DFT results

At the PET-OMat-S (machine-learned potential) level, Ga2AlB2As5 (R3m) shows a unit-cell volume (hexagonal axes, 30 atoms) of 589.3 Å³.

According to PBEsol, Ni6TiSi3Ge (Amm2) has a unit-cell volume (22 atoms) of 261.7 Å³.

At the r2SCAN level, Cu2InBS4 (I-4) shows a unit-cell volume of 279.4 Å³ and a number of formula units Z of 2.

At the MACE-MPA-0 (machine-learned potential) level, TiTaRu2 (P4/mmm) shows a unit-cell volume of 60.61 Å³, a number of atoms in the cell of 4 and a volume per atom of 15.15 Å³.

At the r2SCAN+SOC level, Hf2ZrTi3Sn3 (Amm2) shows a unit-cell volume (Z = 2) of 369.7 Å³.

At the PBEsol level, TiAg4 (I4/m) shows a unit-cell volume (10 atoms) of 163.4 Å³.

At the HSE06 level, Co6PtGe4 (P3m1) (remark: doubtful) shows a unit-cell volume (Z = 1) of 148.9 Å³.

According to PBE, ZrV3Si4 (Pm) has a unit-cell volume of 115.8 Å³ and a number of atoms in the cell of 8.

According to HSE06, HfTi2C3 (P3m1) has a unit-cell volume of 83.71 Å³ and a number of formula units Z of 1.

According to PBEsol, NaSr2LiCl6 (R3) has a unit-cell volume (hexagonal axes) of 783.5 Å³, a number of atoms in the cell of 30 and a volume per atom of 26.12 Å³.

According to r2SCAN, NaPbMgInSe4 (P2/m) has a unit-cell volume of 195.3 Å³ and a number of formula units Z of 1.

At the PBE level, Fe2CoPd (P4/mmm) shows a unit-cell volume (4 atoms) of 50.90 Å³.